PET-MAD-S 1.6 (machine-learned potential) predicts that P2 S1 Se2 Y4 (#111) has a volume of the conventional unit cell (Z = 1) of 280.2 Å³.